First-principles data

La2YMg3Ir2Pt (Amm2)
functional: r²SCAN
bare intraband plasma frequency ħω_p: 2.77 eV
minimum unscreened ħω_p over polarizations: 2.28 eV
energy of the lowest-lying plasmon: 12.25 eV
−ε<sub>1</sub>/ε<sub>2</sub> at 633 nm: 0.06
solar absorptance α<sub>s</sub> (opaque): 40 %
luminous transmittance of a 10 nm thick film: 24 %